Computed values

r2SCAN+rVV10 run on TlHCl2 (I4/mcm) finished: magnetic moment = 0.00 μB/formula unit
revTPSS run on VMoSe3Te (P3m1) finished: magnetic moment = 0.90 μB/formula unit
OFR2 run on L12 Ni3Si finished: magnetic moment = 0.00 μB/formula unit
DFT (r2SCAN) run on Cs2TlVF6 (Fm-3m) (remark: the magnetic order is undecided) finished: magnetic moment = 2.0 μB/formula unit
hybrid DFT (HSE06) run on GeO2 (Pnma) finished: magnetic moment = 0.00 μB/formula unit
DFT (r2SCAN) run on Ca2BN2Cl (C2/m) finished: magnetic moment = 0.00 μB/formula unit
DFT (r2SCAN) run on AlGe2N3 (Pca21) finished: magnetic moment = 0.00 μB/formula unit
DFT (r2SCAN) run on BaAl2S4 (Ama2) finished: magnetic moment = 0.00 μB/formula unit
DFT (r2SCAN) run on FeMnVO6 (P4_2nm) (remark: another spin order may be lower) finished: magnetic moment = 2.00 μB/formula unit
DFT (r2SCAN) run on KVTeO6 (P-31c) finished: magnetic moment = 0.00 μB/formula unit
DFT (r2SCAN) run on KCrO2 (R3m) finished: magnetic moment = 0.00 μB/formula unit
DFT (r2SCAN) run on La2Fe12P7 (Pm) finished: magnetic moment = 0.02 μB/formula unit